DFT results

InAuY in P-62m, #189; r²SCAN; L* (CIELAB colour) 78; a* coordinate in CIELAB color space 4; b* value 5; colour coordinate C* (CIELAB) 7
Ga3IrY3 in C2/m, #12; r²SCAN (remark: metallic, and in good metals electrons carry most of the heat); Pugh's ratio B/G 1.83; speed of longitudinal sound waves 4.54 km s⁻¹; v_t 2.55 km s⁻¹; average speed of sound 2.84 km s⁻¹; Debye temperature 302 K; minimum lattice thermal conductivity 0.69 W/(m K)
C18H16FeNO3Re in P-1; r2SCAN+rVV10; mean net atomic charge of N from Bader analysis -1.35 e; mean net atomic charge of Re from Bader analysis 2.72 e; mean net atomic charge of Fe from Bader analysis 0.83 e; mean net atomic charge of O from Bader analysis -0.87 e
P63/mcm Ti5Si3(0001) on Pnnm Bi2O2S(110); r2SCAN+rVV10; shortest nearest-neighbour distance across the interface 1.79 Å; interface dipole barrier -0.261 eV
PtTiZr2 in P4/mmm, #123; EAM (force field); elastic modulus C44 65.21 GPa; isotropic Poisson ratio (VRH) 0.399; longitudinal sound velocity v_l (polycrystalline) 4.281 km s⁻¹; polycrystalline shear wave velocity 1.754 km s⁻¹; Debye temperature Θ_D from the average sound velocity 218.1 K
ZrYTe4 in P2/m, #10; r2SCAN+rVV10; N(E_F) 0.41 per eV per atom
CdCsAsSe3 in P21/c, #14, V_Cs, in the growth that favours it most; r2SCAN+rVV10 with HSE06 band edges (remark: further charges may be stable); ΔH_f (E_F = E_VBM + E_g/2) 0.51 eV
Sn2SbSe in P4/mmm; r2SCAN+rVV10; ε_2^inter(3 eV) 13; ε_2^inter(5 eV) 3.2